- B4NPAs2 (Pmm2, #25): PBE+D3(BJ) volume of the unit cell 117.0 Å³, number of formula units Z 1
- A15 V3Co: MACE-MPA-0 (machine-learned potential) unit-cell volume 98.93 Å³, number of formula units Z 2, volume per atom 12.37 Å³
- Ag2GaAlO4 (P-6m2, #187): PBE volume of the unit cell 190.9 Å³, number of atoms in the cell 16
- ScSBr (C2/m, #12): BEEF-vdW volume of the conventional unit cell 370.7 Å³, number of formula units Z 4, volume per atom 30.89 Å³